Formula; Space group; System; Method; Remark; Result
thorium aluminum hydride Th2AlH4; I4/mcm, No. 140; hole carriers; r2SCAN with spin–orbit coupling; The undoped crystal's own electrons and holes change the coefficient by 10 μV/K or more up to 10²¹ per cm³ at 300 K, up to 10²¹ at 600 K and up to 10²¹ at 900 K, and the second set's often at heavier doping and lower temperature too. Those values hang on the overlap, and on giving electrons and holes the same relaxation time. r2SCAN can close a real gap. HSE06 gives these bands no gap; "absolute Seebeck coefficient S(T = 900 K) at doping level N = 1e+18 cm⁻³ 3 μV K⁻¹; absolute Seebeck coefficient S(T = 900 K) at doping level N = 1e+19 cm⁻³ 3 μV K⁻¹; absolute Seebeck coefficient S(T = 900 K) at doping level N = 1e+20 cm⁻³ 3 μV K⁻¹; absolute Seebeck coefficient S(T = 900 K) at doping level N = 1e+21 cm⁻³ 4 μV K⁻¹"
monoclinic RDP; P2_1/m, No. 11; hole carriers; HSE06 with spin–orbit coupling; The holes are so heavy that they may hop rather than move in bands, which the calculation assumes; "absolute Seebeck coefficient S(T = 900 K) at doping level N = 1e+18 cm⁻³ 804 μV K⁻¹; absolute Seebeck coefficient S(T = 900 K) at doping level N = 1e+19 cm⁻³ 606 μV K⁻¹; absolute Seebeck coefficient S(T = 900 K) at doping level N = 1e+20 cm⁻³ 408 μV K⁻¹; absolute Seebeck coefficient S(T = 900 K) at doping level N = 1e+21 cm⁻³ 209 μV K⁻¹"
AgZn2GaO4; I-42m; holes; r2SCAN with spin–orbit coupling; The undoped crystal's own electrons and holes change the coefficient by 10 μV/K or more up to 10¹⁹ per cm³ at 600 K and up to 10²⁰ at 900 K, and the second set's often at heavier doping and lower temperature too. Those values, of which some even have their sign reversed, hang on the gap, and on giving electrons and holes the same relaxation time. r2SCAN usually makes a gap too narrow. HSE06 gives these bands a gap of 1.60 eV; "absolute Seebeck coefficient S(T = 900 K) at doping level N = 1e+18 cm⁻³ -202 μV K⁻¹; absolute Seebeck coefficient S(T = 900 K) at doping level N = 1e+19 cm⁻³ -190 μV K⁻¹; absolute Seebeck coefficient S(T = 900 K) at doping level N = 1e+20 cm⁻³ 246 μV K⁻¹; absolute Seebeck coefficient S(T = 900 K) at doping level N = 1e+21 cm⁻³ 257 μV K⁻¹"
OsGe2 (osmium digermanide); C2/m, No. 12; n-type conduction; HSE06 with spin–orbit coupling; -; "absolute Seebeck coefficient S(T = 900 K) at doping level N = 1e+18 cm⁻³ 71 μV K⁻¹; absolute Seebeck coefficient S(T = 900 K) at doping level N = 1e+19 cm⁻³ 48 μV K⁻¹; absolute Seebeck coefficient S(T = 900 K) at doping level N = 1e+20 cm⁻³ -137 μV K⁻¹; absolute Seebeck coefficient S(T = 900 K) at doping level N = 1e+21 cm⁻³ -121 μV K⁻¹"
LaCoC2; Cc; electrons; r2SCAN with spin–orbit coupling; The undoped crystal's own electrons and holes change the coefficient by 10 μV/K or more up to 10²⁰ per cm³ at 300 K, up to 10²¹ at 600 K and up to 10²¹ at 900 K, and the second set's often at heavier doping and lower temperature too. Those values hang on the gap, and on giving electrons and holes the same relaxation time. r2SCAN usually makes a gap too narrow. HSE06 gives these bands a gap of 0.31 eV; "absolute Seebeck coefficient S(T = 900 K) at doping level N = 1e+18 cm⁻³ -33 μV K⁻¹; absolute Seebeck coefficient S(T = 900 K) at doping level N = 1e+19 cm⁻³ -34 μV K⁻¹; absolute Seebeck coefficient S(T = 900 K) at doping level N = 1e+20 cm⁻³ -46 μV K⁻¹; absolute Seebeck coefficient S(T = 900 K) at doping level N = 1e+21 cm⁻³ -110 μV K⁻¹"
BiCdS2Br; C2/m, No. 12; hole carriers; HSE06 with spin–orbit coupling; -; "absolute Seebeck coefficient S(T = 900 K) at doping level N = 1e+18 cm⁻³ 775 μV K⁻¹; absolute Seebeck coefficient S(T = 900 K) at doping level N = 1e+19 cm⁻³ 577 μV K⁻¹; absolute Seebeck coefficient S(T = 900 K) at doping level N = 1e+20 cm⁻³ 380 μV K⁻¹; absolute Seebeck coefficient S(T = 900 K) at doping level N = 1e+21 cm⁻³ 192 μV K⁻¹"
LaAlO3 (lanthanum aluminum oxide); I4/mcm, No. 140; n-type conduction; r2SCAN with spin–orbit coupling; -; "absolute Seebeck coefficient S(T = 900 K) at doping level N = 1e+18 cm⁻³ -569 μV K⁻¹; absolute Seebeck coefficient S(T = 900 K) at doping level N = 1e+19 cm⁻³ -372 μV K⁻¹; absolute Seebeck coefficient S(T = 900 K) at doping level N = 1e+20 cm⁻³ -186 μV K⁻¹; absolute Seebeck coefficient S(T = 900 K) at doping level N = 1e+21 cm⁻³ -66 μV K⁻¹"
tetragonal zircon bismuth orthovanadate; I4_1/amd, No. 141; hole carriers; r2SCAN with spin–orbit coupling; -; "absolute Seebeck coefficient S(T = 900 K) at doping level N = 1e+18 cm⁻³ 722 μV K⁻¹; absolute Seebeck coefficient S(T = 900 K) at doping level N = 1e+19 cm⁻³ 524 μV K⁻¹; absolute Seebeck coefficient S(T = 900 K) at doping level N = 1e+20 cm⁻³ 328 μV K⁻¹; absolute Seebeck coefficient S(T = 900 K) at doping level N = 1e+21 cm⁻³ 148 μV K⁻¹"
Hg2GeSe4; I-4, No. 82; hole carriers; r2SCAN with spin–orbit coupling; The undoped crystal's own electrons and holes change the coefficient by 10 μV/K or more up to 10¹⁹ per cm³ at 900 K, and the second set's often at heavier doping and lower temperature too. Those values hang on the gap, and on giving electrons and holes the same relaxation time. r2SCAN usually makes a gap too narrow. HSE06 gives these bands a gap of 1.14 eV; "absolute Seebeck coefficient S(T = 900 K) at doping level N = 1e+18 cm⁻³ 183 μV K⁻¹; absolute Seebeck coefficient S(T = 900 K) at doping level N = 1e+19 cm⁻³ 500 μV K⁻¹; absolute Seebeck coefficient S(T = 900 K) at doping level N = 1e+20 cm⁻³ 320 μV K⁻¹; absolute Seebeck coefficient S(T = 900 K) at doping level N = 1e+21 cm⁻³ 162 μV K⁻¹"
YAuGe; P63mc; holes; r2SCAN with spin–orbit coupling; The undoped crystal's own electrons and holes change the coefficient by 10 μV/K or more up to 10²⁰ per cm³ at 300 K, up to 10²⁰ at 600 K and up to 10²⁰ at 900 K, and the second set's often at heavier doping and lower temperature too. Those values, of which some even have their sign reversed, hang on the overlap, and on giving electrons and holes the same relaxation time. r2SCAN can close a real gap. HSE06 gives these bands no gap; "absolute Seebeck coefficient S(T = 900 K) at doping level N = 1e+18 cm⁻³ -5 μV K⁻¹; absolute Seebeck coefficient S(T = 900 K) at doping level N = 1e+19 cm⁻³ -4 μV K⁻¹; absolute Seebeck coefficient S(T = 900 K) at doping level N = 1e+20 cm⁻³ 6 μV K⁻¹; absolute Seebeck coefficient S(T = 900 K) at doping level N = 1e+21 cm⁻³ 42 μV K⁻¹"
Cu9SbAs2S12; I-42m, No. 121; n-type conduction; r2SCAN with spin–orbit coupling; The undoped crystal's own electrons and holes change the coefficient by 10 μV/K or more up to 10²⁰ per cm³ at 300 K, up to 10²⁰ at 600 K and up to 10²¹ at 900 K, and the second set's often at heavier doping and lower temperature too. Those values, of which some even have their sign reversed, hang on the overlap, and on giving electrons and holes the same relaxation time. r2SCAN can close a real gap. HSE06 gives these bands a gap of 0.62 eV; "absolute Seebeck coefficient S(T = 900 K) at doping level N = 1e+18 cm⁻³ 31 μV K⁻¹; absolute Seebeck coefficient S(T = 900 K) at doping level N = 1e+19 cm⁻³ 29 μV K⁻¹; absolute Seebeck coefficient S(T = 900 K) at doping level N = 1e+21 cm⁻³ -81 μV K⁻¹"
YCuO3; Pbcm; holes; r2SCAN with spin–orbit coupling; The undoped crystal's own electrons and holes change the coefficient by 10 μV/K or more up to 10¹⁸ per cm³ at 900 K, and the second set's often at heavier doping and lower temperature too. Those values hang on the gap, and on giving electrons and holes the same relaxation time. r2SCAN usually makes a gap too narrow; "absolute Seebeck coefficient S(T = 900 K) at doping level N = 1e+18 cm⁻³ 617 μV K⁻¹; absolute Seebeck coefficient S(T = 900 K) at doping level N = 1e+19 cm⁻³ 600 μV K⁻¹; absolute Seebeck coefficient S(T = 900 K) at doping level N = 1e+20 cm⁻³ 406 μV K⁻¹; absolute Seebeck coefficient S(T = 900 K) at doping level N = 1e+21 cm⁻³ 216 μV K⁻¹"
BaTaSbO6; P-31c; electrons; HSE06 with spin–orbit coupling; -; "absolute Seebeck coefficient S(T = 900 K) at doping level N = 1e+18 cm⁻³ -659 μV K⁻¹; absolute Seebeck coefficient S(T = 900 K) at doping level N = 1e+19 cm⁻³ -461 μV K⁻¹; absolute Seebeck coefficient S(T = 900 K) at doping level N = 1e+20 cm⁻³ -263 μV K⁻¹; absolute Seebeck coefficient S(T = 900 K) at doping level N = 1e+21 cm⁻³ -77 μV K⁻¹"
K2AgVS4; Fddd; holes; HSE06 with spin–orbit coupling; -; "absolute Seebeck coefficient S(T = 900 K) at doping level N = 1e+18 cm⁻³ 739 μV K⁻¹; absolute Seebeck coefficient S(T = 900 K) at doping level N = 1e+19 cm⁻³ 541 μV K⁻¹; absolute Seebeck coefficient S(T = 900 K) at doping level N = 1e+20 cm⁻³ 344 μV K⁻¹; absolute Seebeck coefficient S(T = 900 K) at doping level N = 1e+21 cm⁻³ 164 μV K⁻¹"
InGa7As8; F-43m; holes; HSE06 with spin–orbit coupling; -; "absolute Seebeck coefficient S(T = 900 K) at doping level N = 1e+18 cm⁻³ 615 μV K⁻¹; absolute Seebeck coefficient S(T = 900 K) at doping level N = 1e+19 cm⁻³ 423 μV K⁻¹; absolute Seebeck coefficient S(T = 900 K) at doping level N = 1e+20 cm⁻³ 238 μV K⁻¹; absolute Seebeck coefficient S(T = 900 K) at doping level N = 1e+21 cm⁻³ 99 μV K⁻¹"
α-hafnium oxyphosphate; C2/m, No. 12; hole carriers; HSE06 with spin–orbit coupling; -; "absolute Seebeck coefficient S(T = 900 K) at doping level N = 1e+18 cm⁻³ 811 μV K⁻¹; absolute Seebeck coefficient S(T = 900 K) at doping level N = 1e+19 cm⁻³ 612 μV K⁻¹; absolute Seebeck coefficient S(T = 900 K) at doping level N = 1e+20 cm⁻³ 414 μV K⁻¹; absolute Seebeck coefficient S(T = 900 K) at doping level N = 1e+21 cm⁻³ 216 μV K⁻¹"
Nb2Ru3Sn2 intermetallic; R3m, No. 160; n-type conduction; HSE06 with spin–orbit coupling; -; "absolute Seebeck coefficient S(T = 900 K) at doping level N = 1e+18 cm⁻³ -260 μV K⁻¹; absolute Seebeck coefficient S(T = 900 K) at doping level N = 1e+19 cm⁻³ -375 μV K⁻¹; absolute Seebeck coefficient S(T = 900 K) at doping level N = 1e+20 cm⁻³ -206 μV K⁻¹; absolute Seebeck coefficient S(T = 900 K) at doping level N = 1e+21 cm⁻³ -66 μV K⁻¹"
Ba4TeSe3; Pmmm; electrons; HSE06 with spin–orbit coupling; -; "absolute Seebeck coefficient S(T = 900 K) at doping level N = 1e+18 cm⁻³ -636 μV K⁻¹; absolute Seebeck coefficient S(T = 900 K) at doping level N = 1e+19 cm⁻³ -438 μV K⁻¹; absolute Seebeck coefficient S(T = 900 K) at doping level N = 1e+20 cm⁻³ -245 μV K⁻¹; absolute Seebeck coefficient S(T = 900 K) at doping level N = 1e+21 cm⁻³ -86 μV K⁻¹"
Sb4SiTe7; P-3m1, No. 164; n-type conduction; r2SCAN with spin–orbit coupling; The undoped crystal's own electrons and holes change the coefficient by 10 μV/K or more up to 10¹⁹ per cm³ at 300 K, up to 10¹⁹ at 600 K and up to 10²⁰ at 900 K, and the second set's often at heavier doping and lower temperature too. Those values, of which some even have their sign reversed, hang on the gap, and on giving electrons and holes the same relaxation time. r2SCAN usually makes a gap too narrow. HSE06 gives these bands a gap of 0.08 eV; absolute Seebeck coefficient S(T = 900 K) at doping level N = 1e+21 cm⁻³ -103 μV K⁻¹
AlAsO4 (aluminium arsenate); I-4, No. 82; hole carriers; HSE06 with spin–orbit coupling; The holes are so heavy that they may hop rather than move in bands, which the calculation assumes; "absolute Seebeck coefficient S(T = 900 K) at doping level N = 1e+18 cm⁻³ 941 μV K⁻¹; absolute Seebeck coefficient S(T = 900 K) at doping level N = 1e+19 cm⁻³ 743 μV K⁻¹; absolute Seebeck coefficient S(T = 900 K) at doping level N = 1e+20 cm⁻³ 544 μV K⁻¹; absolute Seebeck coefficient S(T = 900 K) at doping level N = 1e+21 cm⁻³ 345 μV K⁻¹"
CoGeS; P2_1/c, No. 14; hole carriers; HSE06 with spin–orbit coupling; -; "absolute Seebeck coefficient S(T = 900 K) at doping level N = 1e+18 cm⁻³ 139 μV K⁻¹; absolute Seebeck coefficient S(T = 900 K) at doping level N = 1e+19 cm⁻³ 175 μV K⁻¹; absolute Seebeck coefficient S(T = 900 K) at doping level N = 1e+20 cm⁻³ 254 μV K⁻¹; absolute Seebeck coefficient S(T = 900 K) at doping level N = 1e+21 cm⁻³ 120 μV K⁻¹"
lanthanum indium oxide La3InO6; Cmc2_1, No. 36; n-type conduction; HSE06 with spin–orbit coupling; -; "absolute Seebeck coefficient S(T = 900 K) at doping level N = 1e+18 cm⁻³ -559 μV K⁻¹; absolute Seebeck coefficient S(T = 900 K) at doping level N = 1e+19 cm⁻³ -362 μV K⁻¹; absolute Seebeck coefficient S(T = 900 K) at doping level N = 1e+20 cm⁻³ -177 μV K⁻¹"
AgIn3P2Se2; P-4m2, No. 115; hole carriers; r2SCAN with spin–orbit coupling; The undoped crystal's own electrons and holes change the coefficient by 10 μV/K or more up to 10¹⁸ per cm³ at 600 K and up to 10¹⁹ at 900 K, and the second set's often at heavier doping and lower temperature too. Those values, of which some even have their sign reversed, hang on the gap, and on giving electrons and holes the same relaxation time. r2SCAN usually makes a gap too narrow. HSE06 gives these bands a gap of 0.92 eV; "absolute Seebeck coefficient S(T = 900 K) at doping level N = 1e+18 cm⁻³ -156 μV K⁻¹; absolute Seebeck coefficient S(T = 900 K) at doping level N = 1e+19 cm⁻³ 289 μV K⁻¹; absolute Seebeck coefficient S(T = 900 K) at doping level N = 1e+20 cm⁻³ 334 μV K⁻¹; absolute Seebeck coefficient S(T = 900 K) at doping level N = 1e+21 cm⁻³ 153 μV K⁻¹"
TlF3 (thallium trifluoride); Pnma, No. 62; n-type conduction; HSE06 with spin–orbit coupling; -; "absolute Seebeck coefficient S(T = 900 K) at doping level N = 1e+18 cm⁻³ -495 μV K⁻¹; absolute Seebeck coefficient S(T = 900 K) at doping level N = 1e+19 cm⁻³ -300 μV K⁻¹; absolute Seebeck coefficient S(T = 900 K) at doping level N = 1e+20 cm⁻³ -126 μV K⁻¹"
Hg2SeS; I-42d, No. 122; hole carriers; r2SCAN with spin–orbit coupling; The undoped crystal's own electrons and holes change the coefficient by 10 μV/K or more up to 10¹⁹ per cm³ at 300 K, up to 10²⁰ at 600 K and up to 10²⁰ at 900 K, and the second set's often at heavier doping and lower temperature too. Those values, of which some even have their sign reversed, hang on the gap, and on giving electrons and holes the same relaxation time. r2SCAN can close a real gap. HSE06 gives these bands a gap of 0.01 eV; "absolute Seebeck coefficient S(T = 900 K) at doping level N = 1e+18 cm⁻³ -28 μV K⁻¹; absolute Seebeck coefficient S(T = 900 K) at doping level N = 1e+19 cm⁻³ -2 μV K⁻¹; absolute Seebeck coefficient S(T = 900 K) at doping level N = 1e+20 cm⁻³ 179 μV K⁻¹; absolute Seebeck coefficient S(T = 900 K) at doping level N = 1e+21 cm⁻³ 131 μV K⁻¹"
YGeF7; P2_1, No. 4; hole carriers; r2SCAN with spin–orbit coupling; The holes are so heavy that they may hop rather than move in bands, which the calculation assumes; "absolute Seebeck coefficient S(T = 900 K) at doping level N = 1e+18 cm⁻³ 887 μV K⁻¹; absolute Seebeck coefficient S(T = 900 K) at doping level N = 1e+19 cm⁻³ 689 μV K⁻¹; absolute Seebeck coefficient S(T = 900 K) at doping level N = 1e+20 cm⁻³ 491 μV K⁻¹; absolute Seebeck coefficient S(T = 900 K) at doping level N = 1e+21 cm⁻³ 295 μV K⁻¹"
HfO2 (hafnium dioxide); Pca2_1, No. 29; n-type conduction; HSE06 with spin–orbit coupling; -; "absolute Seebeck coefficient S(T = 900 K) at doping level N = 1e+18 cm⁻³ -824 μV K⁻¹; absolute Seebeck coefficient S(T = 900 K) at doping level N = 1e+19 cm⁻³ -625 μV K⁻¹; absolute Seebeck coefficient S(T = 900 K) at doping level N = 1e+20 cm⁻³ -428 μV K⁻¹; absolute Seebeck coefficient S(T = 900 K) at doping level N = 1e+21 cm⁻³ -234 μV K⁻¹"
Ag6GeO4(SO4); I4_1/amd, No. 141; n-type conduction; HSE06 with spin–orbit coupling; -; "absolute Seebeck coefficient S(T = 900 K) at doping level N = 1e+18 cm⁻³ -418 μV K⁻¹; absolute Seebeck coefficient S(T = 900 K) at doping level N = 1e+19 cm⁻³ -371 μV K⁻¹; absolute Seebeck coefficient S(T = 900 K) at doping level N = 1e+20 cm⁻³ -188 μV K⁻¹"
titanium nickel aluminum antimonide Ti2Ni2AlSb; I-42d, No. 122; n-type conduction; r2SCAN with spin–orbit coupling; The undoped crystal's own electrons and holes change the coefficient by 10 μV/K or more up to 10¹⁸ per cm³ at 600 K and up to 10¹⁹ at 900 K, and the second set's often at heavier doping and lower temperature too. Those values hang on the gap, and on giving electrons and holes the same relaxation time. HSE06 gives these bands a gap of 0.79 eV; "absolute Seebeck coefficient S(T = 900 K) at doping level N = 1e+18 cm⁻³ -279 μV K⁻¹; absolute Seebeck coefficient S(T = 900 K) at doping level N = 1e+19 cm⁻³ -341 μV K⁻¹; absolute Seebeck coefficient S(T = 900 K) at doping level N = 1e+20 cm⁻³ -336 μV K⁻¹; absolute Seebeck coefficient S(T = 900 K) at doping level N = 1e+21 cm⁻³ -160 μV K⁻¹"
NaPd3Si2; Imm2; electrons; r2SCAN with spin–orbit coupling; The undoped crystal's own electrons and holes change the coefficient by 10 μV/K or more up to 10²¹ per cm³ at 300 K, up to 10²¹ at 600 K and up to 10²¹ at 900 K, and the second set's often at heavier doping and lower temperature too. Those values hang on the overlap, and on giving electrons and holes the same relaxation time. HSE06 gives these bands no gap; "absolute Seebeck coefficient S(T = 900 K) at doping level N = 1e+18 cm⁻³ -18 μV K⁻¹; absolute Seebeck coefficient S(T = 900 K) at doping level N = 1e+19 cm⁻³ -18 μV K⁻¹; absolute Seebeck coefficient S(T = 900 K) at doping level N = 1e+20 cm⁻³ -18 μV K⁻¹; absolute Seebeck coefficient S(T = 900 K) at doping level N = 1e+21 cm⁻³ -15 μV K⁻¹"
RbF·H2O; Pnma, No. 62; hole carriers; r2SCAN with spin–orbit coupling; The holes are so heavy that they may hop rather than move in bands, which the calculation assumes; "absolute Seebeck coefficient S(T = 900 K) at doping level N = 1e+18 cm⁻³ 883 μV K⁻¹; absolute Seebeck coefficient S(T = 900 K) at doping level N = 1e+19 cm⁻³ 685 μV K⁻¹; absolute Seebeck coefficient S(T = 900 K) at doping level N = 1e+20 cm⁻³ 486 μV K⁻¹; absolute Seebeck coefficient S(T = 900 K) at doping level N = 1e+21 cm⁻³ 287 μV K⁻¹"
dysprosium cadmium germanide Dy2CdGe2; P4/mbm, No. 127; n-type conduction; DFT-HSE06; -; "absolute Seebeck coefficient S(T = 900 K) at doping level N = 1e+18 cm⁻³ 4 μV K⁻¹; absolute Seebeck coefficient S(T = 900 K) at doping level N = 1e+19 cm⁻³ 4 μV K⁻¹; absolute Seebeck coefficient S(T = 900 K) at doping level N = 1e+20 cm⁻³ 4 μV K⁻¹; absolute Seebeck coefficient S(T = 900 K) at doping level N = 1e+21 cm⁻³ 6 μV K⁻¹"